Simulation summary

compound  symmetry  method  remark  result
tetragonal Be2GeSiP4  I-4, no. 82  HSE06+SOC  -  intrinsic σ/τ along the a axis at 900 K 0.00042 ×10¹⁸ per Ω m s; σc/τ (undoped, 900 K) 0.00036 ×10¹⁸ per Ω m s
ScGeSe3  Cmc21  r2SCAN+SOC  The undoped crystal's own electrons and holes change the coefficient by 10 μV/K or more up to 10²¹ per cm³ at 300 K, up to 10²¹ at 600 K and up to 10²¹ at 900 K, and the second set's often at heavier doping and lower temperature too. Those values, of which some even have their sign reversed, hang on the overlap, and on giving electrons and holes the same relaxation time. r2SCAN can close a real gap. HSE06 gives these bands no gap  intrinsic σ/τ along the a axis at 300 K 120 ×10¹⁸ per Ω m s; intrinsic σ/τ along the a axis at 600 K 120 ×10¹⁸ per Ω m s; intrinsic σ/τ along the a axis at 900 K 120 ×10¹⁸ per Ω m s; intrinsic σ/τ along b at 300 K 7.7 ×10¹⁸ per Ω m s; intrinsic σ/τ along b at 600 K 7.8 ×10¹⁸ per Ω m s; intrinsic σ/τ along b at 900 K 8.1 ×10¹⁸ per Ω m s
monoclinic BaAg2SnSe2S2  C2, no. 5  r2SCAN+SOC  The undoped crystal's own electrons and holes change the coefficient by 10 μV/K or more up to 10¹⁸ per cm³ at 900 K, and the second set's often at heavier doping and lower temperature too. Those values hang on the gap, and on giving electrons and holes the same relaxation time. r2SCAN usually makes a gap too narrow. HSE06 gives these bands a gap of 1.14 eV  intrinsic σ/τ along the most conductive axis at 300 K 7.5e-06 ×10¹⁸ per Ω m s; intrinsic σ/τ along the most conductive axis at 600 K 0.0085 ×10¹⁸ per Ω m s; intrinsic σ/τ along the most conductive axis at 900 K 0.11 ×10¹⁸ per Ω m s; second-highest principal conductivity over scattering time at 300 K without doping 6.1e-06 ×10¹⁸ per Ω m s; second-highest principal conductivity over scattering time at 600 K without doping 0.0068 ×10¹⁸ per Ω m s; second-highest principal conductivity over scattering time at 900 K without doping 0.088 ×10¹⁸ per Ω m s
LaAsS  Pnma  HSE06+SOC  -  intrinsic σ/τ at 300 K 0.94 ×10¹⁸ per Ω m s; intrinsic σ/τ at 600 K 4.4 ×10¹⁸ per Ω m s; intrinsic σ/τ at 900 K 8.3 ×10¹⁸ per Ω m s
CaTi2SnO6  Amm2  r2SCAN+SOC  -  intrinsic σ/τ along the a axis at 900 K 4.9e-05 ×10¹⁸ per Ω m s; intrinsic σ/τ along b at 900 K 5e-05 ×10¹⁸ per Ω m s; σc/τ (undoped, 900 K) 5.7e-05 ×10¹⁸ per Ω m s
Ca3SnF2  Cmcm  r2SCAN+SOC  The undoped crystal's own electrons and holes change the coefficient by 10 μV/K or more up to 10¹⁸ per cm³ at 900 K, and the second set's often at heavier doping and lower temperature too. Those values hang on the gap, and on giving electrons and holes the same relaxation time. r2SCAN usually makes a gap too narrow. HSE06 gives these bands a gap of 1.39 eV  intrinsic σ/τ at 600 K 9.1e-05 ×10¹⁸ per Ω m s; intrinsic σ/τ at 900 K 0.0082 ×10¹⁸ per Ω m s
hexagonal CsMo3Se3  P63/m, no. 176  r2SCAN+SOC  The undoped crystal's own electrons and holes change the coefficient by 10 μV/K or more up to 10²⁰ per cm³ at 300 K, up to 10²⁰ at 600 K and up to 10²⁰ at 900 K, and the second set's often at heavier doping and lower temperature too. Those values, of which some even have their sign reversed, hang on the gap, and on giving electrons and holes the same relaxation time. r2SCAN usually makes a gap too narrow. HSE06 gives these bands a gap of 0.02 eV  intrinsic σ/τ at 300 K 54 ×10¹⁸ per Ω m s; intrinsic σ/τ at 600 K 63 ×10¹⁸ per Ω m s; intrinsic σ/τ at 900 K 64 ×10¹⁸ per Ω m s
monoclinic Ba2SiTe4  P21/m, no. 11  HSE06+SOC  -  intrinsic σ/τ at 900 K 0.00029 ×10¹⁸ per Ω m s
monoclinic AgCuZrTe3  C2/m, no. 12  r2SCAN+SOC  The undoped crystal's own electrons and holes change the coefficient by 10 μV/K or more up to 10¹⁸ per cm³ at 300 K, up to 10¹⁹ at 600 K and up to 10²⁰ at 900 K, and the second set's often at heavier doping and lower temperature too. Those values hang on the gap, and on giving electrons and holes the same relaxation time. r2SCAN usually makes a gap too narrow. HSE06 gives these bands a gap of 0.54 eV  electrical conductivity divided by relaxation time (undoped, third-best conducting axis, 300 K) 0.0060 ×10¹⁸ per Ω m s; electrical conductivity divided by relaxation time (undoped, third-best conducting axis, 600 K) 0.19 ×10¹⁸ per Ω m s; electrical conductivity divided by relaxation time (undoped, third-best conducting axis, 900 K) 0.74 ×10¹⁸ per Ω m s
monoclinic C8H16Au2N8Zn  C2/m, no. 12  r2SCAN+SOC  -  intrinsic σ/τ at 900 K 0.00011 ×10¹⁸ per Ω m s
Nb4AlC3 MAX phase  -  r2SCAN+SOC  The undoped crystal's own electrons and holes change the coefficient by 10 μV/K or more up to 10²¹ per cm³ at 300 K, up to 10²¹ at 600 K and up to 10²¹ at 900 K, and the second set's often at heavier doping and lower temperature too. Those values, of which some even have their sign reversed, hang on the overlap, and on giving electrons and holes the same relaxation time. r2SCAN can close a real gap. HSE06 gives these bands no gap  intrinsic σ/τ along the a axis at 300 K 240 ×10¹⁸ per Ω m s; intrinsic σ/τ along the a axis at 600 K 240 ×10¹⁸ per Ω m s; intrinsic σ/τ along the a axis at 900 K 240 ×10¹⁸ per Ω m s
monoclinic GeAs  C2/m  r2SCAN+SOC  The undoped crystal's own electrons and holes change the coefficient by 10 μV/K or more up to 10¹⁹ per cm³ at 900 K, and the second set's often at heavier doping and lower temperature too. Those values hang on the gap, and on giving electrons and holes the same relaxation time. r2SCAN usually makes a gap too narrow. HSE06 gives these bands a gap of 0.93 eV  intrinsic σ/τ along the most conductive axis at 600 K 0.012 ×10¹⁸ per Ω m s; intrinsic σ/τ along the most conductive axis at 900 K 0.22 ×10¹⁸ per Ω m s; second-highest principal conductivity over scattering time at 600 K without doping 0.0095 ×10¹⁸ per Ω m s; second-highest principal conductivity over scattering time at 900 K without doping 0.18 ×10¹⁸ per Ω m s; electrical conductivity divided by relaxation time (undoped, third-best conducting axis, 600 K) 0.0055 ×10¹⁸ per Ω m s; electrical conductivity divided by relaxation time (undoped, third-best conducting axis, 900 K) 0.10 ×10¹⁸ per Ω m s
orthorhombic BaTeSe  Imm2, no. 44  HSE06+SOC  -  intrinsic σ/τ along the a axis at 300 K 56 ×10¹⁸ per Ω m s; intrinsic σ/τ along the a axis at 600 K 55 ×10¹⁸ per Ω m s; intrinsic σ/τ along the a axis at 900 K 54 ×10¹⁸ per Ω m s; intrinsic σ/τ along b at 300 K 670 ×10¹⁸ per Ω m s; intrinsic σ/τ along b at 600 K 650 ×10¹⁸ per Ω m s; intrinsic σ/τ along b at 900 K 640 ×10¹⁸ per Ω m s
orthorhombic magnesium tetraboride  Pnma, no. 62  r2SCAN+SOC  The undoped crystal's own electrons and holes change the coefficient by 10 μV/K or more up to 10¹⁸ per cm³ at 600 K and up to 10¹⁹ at 900 K, and the second set's often at heavier doping and lower temperature too. Those values hang on the gap, and on giving electrons and holes the same relaxation time. r2SCAN usually makes a gap too narrow. HSE06 gives these bands a gap of 0.67 eV  intrinsic σ/τ along the a axis at 300 K 0.00087 ×10¹⁸ per Ω m s; intrinsic σ/τ along the a axis at 600 K 0.15 ×10¹⁸ per Ω m s; intrinsic σ/τ along the a axis at 900 K 1.0 ×10¹⁸ per Ω m s; intrinsic σ/τ along b at 300 K 0.00054 ×10¹⁸ per Ω m s; intrinsic σ/τ along b at 600 K 0.11 ×10¹⁸ per Ω m s; intrinsic σ/τ along b at 900 K 0.84 ×10¹⁸ per Ω m s
orthorhombic calcium magnesium silicide  Pnma, no. 62  HSE06+SOC  -  intrinsic σ/τ at 300 K 0.0075 ×10¹⁸ per Ω m s; intrinsic σ/τ at 600 K 0.35 ×10¹⁸ per Ω m s; intrinsic σ/τ at 900 K 1.6 ×10¹⁸ per Ω m s
hexagonal molybdenum sulfide selenide  P-6m2, no. 187  r2SCAN+SOC  The undoped crystal's own electrons and holes change the coefficient by 10 μV/K or more up to 10¹⁸ per cm³ at 600 K and up to 10¹⁹ at 900 K, and the second set's often at heavier doping and lower temperature too. Those values hang on the gap, and on giving electrons and holes the same relaxation time. r2SCAN usually makes a gap too narrow. HSE06 gives these bands a gap of 0.97 eV  intrinsic σ/τ at 600 K 0.014 ×10¹⁸ per Ω m s; intrinsic σ/τ at 900 K 0.20 ×10¹⁸ per Ω m s
monoclinic La2BiO5  P21/c, no. 14  HSE06+SOC  -  intrinsic σ/τ at 300 K 0.71 ×10¹⁸ per Ω m s; intrinsic σ/τ at 600 K 4.5 ×10¹⁸ per Ω m s; intrinsic σ/τ at 900 K 9.3 ×10¹⁸ per Ω m s
Hg4Te2SeS  I-42m  HSE06+SOC  -  intrinsic σ/τ at 300 K 0.51 ×10¹⁸ per Ω m s; intrinsic σ/τ at 600 K 1.5 ×10¹⁸ per Ω m s; intrinsic σ/τ at 900 K 2.8 ×10¹⁸ per Ω m s
monoclinic Ag3In(AsO4)2  C2/m, no. 12  r2SCAN+SOC  The undoped crystal's own electrons and holes change the coefficient by 10 μV/K or more up to 10¹⁸ per cm³ at 600 K and up to 10¹⁹ at 900 K, and the second set's often at heavier doping and lower temperature too. Those values, of which some even have their sign reversed, hang on the gap, and on giving electrons and holes the same relaxation time. r2SCAN usually makes a gap too narrow. HSE06 gives these bands a gap of 2.00 eV  intrinsic σ/τ at 600 K 0.0046 ×10¹⁸ per Ω m s; intrinsic σ/τ at 900 K 0.11 ×10¹⁸ per Ω m s
Ag6SbAsS6  R3  r2SCAN+SOC  -  intrinsic σ/τ along the a axis at 600 K 3.4e-05 ×10¹⁸ per Ω m s; intrinsic σ/τ along the a axis at 900 K 0.0035 ×10¹⁸ per Ω m s; σc/τ (undoped, 600 K) 2.5e-05 ×10¹⁸ per Ω m s; σc/τ (undoped, 900 K) 0.0026 ×10¹⁸ per Ω m s
monoclinic Cd2P3I  C2/c, no. 15  r2SCAN+SOC  -  intrinsic σ/τ at 900 K 0.0014 ×10¹⁸ per Ω m s
hexagonal NdCdGa  P-62m, no. 189  r2SCAN+SOC  The undoped crystal's own electrons and holes change the coefficient by 10 μV/K or more up to 10²⁰ per cm³ at 300 K, up to 10²¹ at 600 K and up to 10²¹ at 900 K, and the second set's often at heavier doping and lower temperature too. Those values, of which some even have their sign reversed, hang on the overlap, and on giving electrons and holes the same relaxation time. r2SCAN can close a real gap. In the DFT code and without spin-orbit coupling, HSE06 gives these bands no gap  intrinsic σ/τ along the a axis at 300 K 20 ×10¹⁸ per Ω m s; intrinsic σ/τ along the a axis at 600 K 21 ×10¹⁸ per Ω m s; intrinsic σ/τ along the a axis at 900 K 24 ×10¹⁸ per Ω m s; σc/τ (undoped, 300 K) 81 ×10¹⁸ per Ω m s; σc/τ (undoped, 600 K) 81 ×10¹⁸ per Ω m s; σc/τ (undoped, 900 K) 86 ×10¹⁸ per Ω m s
orthorhombic rhodium silicide  Pnma, no. 62  r2SCAN+SOC  The undoped crystal's own electrons and holes change the coefficient by 10 μV/K or more up to 10²¹ per cm³ at 300 K, up to 10²¹ at 600 K and up to 10²¹ at 900 K, and the second set's often at heavier doping and lower temperature too. Those values, of which some even have their sign reversed, hang on the overlap, and on giving electrons and holes the same relaxation time. HSE06 gives these bands no gap  intrinsic σ/τ along the a axis at 300 K 31 ×10¹⁸ per Ω m s; intrinsic σ/τ along the a axis at 600 K 32 ×10¹⁸ per Ω m s; intrinsic σ/τ along the a axis at 900 K 35 ×10¹⁸ per Ω m s; intrinsic σ/τ along b at 300 K 230 ×10¹⁸ per Ω m s; intrinsic σ/τ along b at 600 K 230 ×10¹⁸ per Ω m s; intrinsic σ/τ along b at 900 K 240 ×10¹⁸ per Ω m s
zuktamrurite (iron diphosphide)  -  r2SCAN+SOC  The undoped crystal's own electrons and holes change the coefficient by 10 μV/K or more up to 10¹⁹ per cm³ at 600 K and up to 10²⁰ at 900 K, and the second set's often at heavier doping and lower temperature too. Those values, of which some even have their sign reversed, hang on the gap, and on giving electrons and holes the same relaxation time. r2SCAN usually makes a gap too narrow. HSE06 gives these bands a gap of 1.54 eV  intrinsic σ/τ along the a axis at 600 K 0.036 ×10¹⁸ per Ω m s; intrinsic σ/τ along the a axis at 900 K 0.55 ×10¹⁸ per Ω m s; intrinsic σ/τ along b at 600 K 0.020 ×10¹⁸ per Ω m s; intrinsic σ/τ along b at 900 K 0.33 ×10¹⁸ per Ω m s; σc/τ (undoped, 600 K) 0.029 ×10¹⁸ per Ω m s; σc/τ (undoped, 900 K) 0.46 ×10¹⁸ per Ω m s
tetragonal SrAg2Ge2  I4/mmm, no. 139  r2SCAN+SOC  The undoped crystal's own electrons and holes change the coefficient by 10 μV/K or more up to 10²⁰ per cm³ at 300 K, up to 10²¹ at 600 K and up to 10²¹ at 900 K, and the second set's often at heavier doping and lower temperature too. Those values hang on the overlap, and on giving electrons and holes the same relaxation time. r2SCAN can close a real gap  intrinsic σ/τ along the a axis at 300 K 480 ×10¹⁸ per Ω m s; intrinsic σ/τ along the a axis at 600 K 480 ×10¹⁸ per Ω m s; intrinsic σ/τ along the a axis at 900 K 480 ×10¹⁸ per Ω m s; σc/τ (undoped, 300 K) 790 ×10¹⁸ per Ω m s; σc/τ (undoped, 600 K) 790 ×10¹⁸ per Ω m s; σc/τ (undoped, 900 K) 790 ×10¹⁸ per Ω m s
CuS2F  C2221  HSE06+SOC  -  intrinsic σ/τ along the a axis at 300 K 36 ×10¹⁸ per Ω m s; intrinsic σ/τ along the a axis at 600 K 38 ×10¹⁸ per Ω m s; intrinsic σ/τ along the a axis at 900 K 40 ×10¹⁸ per Ω m s; intrinsic σ/τ along b at 300 K 86 ×10¹⁸ per Ω m s; intrinsic σ/τ along b at 600 K 88 ×10¹⁸ per Ω m s; intrinsic σ/τ along b at 900 K 90 ×10¹⁸ per Ω m s
monoclinic Ag2SiTe3  Cc, no. 9  r2SCAN+SOC  The undoped crystal's own electrons and holes change the coefficient by 10 μV/K or more up to 10¹⁸ per cm³ at 600 K and up to 10¹⁹ at 900 K, and the second set's often at heavier doping and lower temperature too. Those values hang on the gap, and on giving electrons and holes the same relaxation time. r2SCAN usually makes a gap too narrow. HSE06 gives these bands a gap of 0.94 eV  intrinsic σ/τ at 300 K 1.2e-05 ×10¹⁸ per Ω m s; intrinsic σ/τ at 600 K 0.010 ×10¹⁸ per Ω m s; intrinsic σ/τ at 900 K 0.12 ×10¹⁸ per Ω m s
orthorhombic Ca2Pd2Ge  Fdd2, no. 43  r2SCAN+SOC  The undoped crystal's own electrons and holes change the coefficient by 10 μV/K or more up to 10²⁰ per cm³ at 300 K, up to 10²¹ at 600 K and up to 10²¹ at 900 K, and the second set's often at heavier doping and lower temperature too. Those values, of which some even have their sign reversed, hang on the overlap, and on giving electrons and holes the same relaxation time. HSE06 gives these bands no gap  intrinsic σ/τ along the a axis at 300 K 73 ×10¹⁸ per Ω m s; intrinsic σ/τ along the a axis at 600 K 80 ×10¹⁸ per Ω m s; intrinsic σ/τ along the a axis at 900 K 89 ×10¹⁸ per Ω m s; intrinsic σ/τ along b at 300 K 110 ×10¹⁸ per Ω m s; intrinsic σ/τ along b at 600 K 120 ×10¹⁸ per Ω m s; intrinsic σ/τ along b at 900 K 130 ×10¹⁸ per Ω m s
hexagonal Ba2Zn2Sb2O  P63/mmc, no. 194  r2SCAN+SOC  The undoped crystal's own electrons and holes change the coefficient by 10 μV/K or more up to 10¹⁹ per cm³ at 900 K, and the second set's often at heavier doping and lower temperature too. Those values hang on the gap, and on giving electrons and holes the same relaxation time. r2SCAN usually makes a gap too narrow. HSE06 gives these bands a gap of 0.85 eV  intrinsic σ/τ along the a axis at 600 K 0.013 ×10¹⁸ per Ω m s; intrinsic σ/τ along the a axis at 900 K 0.19 ×10¹⁸ per Ω m s
orthorhombic ZrSnTe4  Cmc21, no. 36  HSE06+SOC  -  intrinsic σ/τ at 300 K 9.8e-05 ×10¹⁸ per Ω m s; intrinsic σ/τ at 600 K 0.033 ×10¹⁸ per Ω m s; intrinsic σ/τ at 900 K 0.29 ×10¹⁸ per Ω m s
tetragonal ErB2C2  P4/mbm, no. 127  HSE06  -  intrinsic σ/τ along the a axis at 300 K 640 ×10¹⁸ per Ω m s; intrinsic σ/τ along the a axis at 600 K 640 ×10¹⁸ per Ω m s; intrinsic σ/τ along the a axis at 900 K 640 ×10¹⁸ per Ω m s; σc/τ (undoped, 300 K) 640 ×10¹⁸ per Ω m s; σc/τ (undoped, 600 K) 630 ×10¹⁸ per Ω m s; σc/τ (undoped, 900 K) 620 ×10¹⁸ per Ω m s
ullmannite-type BiIrSe  -  r2SCAN+SOC  The undoped crystal's own electrons and holes change the coefficient by 10 μV/K or more up to 10¹⁸ per cm³ at 600 K and up to 10¹⁹ at 900 K, and the second set's often at heavier doping and lower temperature too. Those values hang on the gap, and on giving electrons and holes the same relaxation time. r2SCAN usually makes a gap too narrow. HSE06 gives these bands a gap of 1.00 eV  intrinsic σ/τ at 300 K 1.8e-05 ×10¹⁸ per Ω m s; intrinsic σ/τ at 600 K 0.026 ×10¹⁸ per Ω m s; intrinsic σ/τ at 900 K 0.37 ×10¹⁸ per Ω m s